Simulation summary

Compound; Symmetry; Method; Result
MgIrSi; Pnma; r2SCAN; unit cell volume (Z = 4) 184.3 Å³
CsCuAs; P-1; PBEsol; unit cell volume (Z = 2) 179.8 Å³
Cs2GaAlTe4; C2; r²SCAN+rVV10; "unit cell volume 637.4 Å³; number of atoms in the cell 16; volume per atom 39.84 Å³"
Si2CGe; P3m1; GFN1-xTB (tight binding); unit cell volume (Z = 1) 66.46 Å³
Li2GeN2; P2_1/c; r2SCAN; unit cell volume (Z = 4) 200.4 Å³
AgGa2Al3; C2/m; r2SCAN; "unit cell volume 396.5 Å³; number of atoms in the cell 24; volume per atom 16.52 Å³"
GeSiO4; P-42_1m; SevenNet-l3i5 (machine-learned potential); "unit cell volume 105.6 Å³; number of formula units Z 2; volume per atom 8.802 Å³"
RbICl; Cmcm; HSE06; "unit cell volume 1159 Å³; number of atoms in the cell 24"